When Zr₂GeO₆ (space group Immm) is calculated with rigid-ion Morse (force field), the unit cell volume (18 atoms) is 187.2 Å³.
When Ta₁₂RhAuSb₂ (space group Pmm2) is calculated with HSE06, the unit cell volume (16 atoms) is 285.0 Å³.
When NbW₃Mo (space group Fmm2) is calculated with PBEsol, the unit cell volume (20 atoms) is 318.4 Å³.
When TaNi₅ (space group P6̄2m) is calculated with r2SCAN, the unit cell volume (Z = 1) is 68.91 Å³.
When TaAsP (space group C2/m) is calculated with r2SCAN, the unit cell volume (Z = 4) is 204.7 Å³.
When Y₂RuFeZn (space group Imm2) is calculated with r²SCAN+rVV10, the unit cell volume is 195.1 Å³ and the number of atoms in the cell is 10.
We ran PBE on Li₃Ag₃Sn₂ (space group R3m) and found that its unit cell volume (hexagonal axes) is 438.3 Å³ and its number of atoms in the cell is 24.
When chalcopyrite CuAlS2 (space group I-42d) is calculated with r²SCAN+rVV10, the unit cell volume is 291.0 Å³ and the number of atoms in the cell is 16.
We ran PBEsol on fcc copper and found that its unit cell volume is 45.01 Å³ and its number of atoms in the cell is 4.
When BaSc2Si2O8 (space group P-3) is calculated with rigid-ion Morse (force field) (remark: doubtful: it relaxed to a cell whose proportions differ from the given one's by over 8%), the unit cell volume is 220.6 Å³, the number of atoms in the cell is 13 and the volume per atom is 16.97 Å³.
We ran r²SCAN+rVV10 on RbRuO₃ (space group R3̄) and found that its unit cell volume (hexagonal axes, 30 atoms) is 463.2 Å³.
We ran r²SCAN+rVV10 on CsAu (space group Cmmm) and found that its unit cell volume (Z = 4) is 289.8 Å³.
We ran r2SCAN on K2ScBO4 (space group F-43m) and found that its unit cell volume (Z = 4) is 483.0 Å³ and its volume per atom is 15.09 Å³.
When RuCo₄Al₅ (space group Cmmm) is calculated with r2SCAN, the unit cell volume is 234.1 Å³, the number of atoms in the cell is 20 and the volume per atom is 11.71 Å³.
When ZrSn₂Se₄ (space group Pbam) is calculated with r2SCAN, the unit cell volume (Z = 2) is 424.6 Å³ and the volume per atom is 30.33 Å³.
When HfNbInC (space group P-3m1) is calculated with PBEsol, the unit cell volume is 130.5 Å³, the number of formula units Z is 2 and the volume per atom is 16.31 Å³.